Calculated properties

compound & space group & case & functional & result \\
\hline
RbZn2(HPO4)(PO4) & P-1 & oxygen-site carbon, 2i site at (0.43, 0.7, 0.55), under the growth conditions most favorable for the defect & r2SCAN with HSE06 band edges & formation energy with Fermi level at valence band top (charge +1) 2.04 eV; formation energy with Fermi level at valence band top (charge 0) 5.26 eV; formation energy with Fermi level at valence band top (charge -1) 9.03 eV; formation energy with Fermi level at valence band top (charge -2) 13.79 eV \\
ScAl3N4 & Cm & Al vacancy, site 2a at 0.24 0 0.9, in the growth that favours it most & r2SCAN with HSE06 band edges & formation energy with Fermi level at valence band top (charge +3) 3.02 eV; formation energy with Fermi level at valence band top (charge +2) 4.25 eV; formation energy with Fermi level at valence band top (charge 0) 6.86 eV; formation energy with Fermi level at valence band top (charge -1) 8.69 eV; formation energy with Fermi level at valence band top (charge -2) 10.97 eV; formation energy with Fermi level at valence band top (charge -3) 13.76 eV \\